Calculated properties

MnNaF4 [P2_1/c, monoclinic] was studied in HSE06 with independent particles, at long wavelengths, where its long-wave birefringence by independent particles on HSE06's bands equals 0.055 and its long-wave refractive index by independent particles on HSE06's bands equals 1.47.